Mg2SSe (R3m) was studied in LDA, where its cell volume V (hexagonal axes) equals 283.5 Å³ and its number of formula units Z equals 3.
Within r2SCAN, ThIrP (I41md) is found to have a cell volume V (Z = 4) of 240.6 Å³.
Within PET-OMAD-S (machine-learned potential), Mg3Cd3S4Se2 (P3m1) is found to have a cell volume V of 297.5 Å³ and a number of formula units Z of 1.
Fe3Sb2 (C2/m) was studied in r²SCAN+rVV10, where its cell volume V (80 atoms) equals 1523 Å³.
Cd2Sn2Sb3P (C2) was studied in r²SCAN+rVV10, where its cell volume V equals 509.3 Å³, its number of formula units Z equals 2 and its volume per atom equals 31.83 Å³.
Within r2SCAN, SrNiPt2Al2 (Cmmm) is found to have a cell volume V of 207.6 Å³, a number of atoms in the cell of 12 and a volume per atom of 17.30 Å³.
Within HSE06, Mg2Cd3Se2Te3 (I-4m2) is found to have a cell volume V of 641.2 Å³ and a number of formula units Z of 2.
Ti2ZnN (P63/mmc) was studied in r2SCAN, where its cell volume V (8 atoms) equals 104.0 Å³.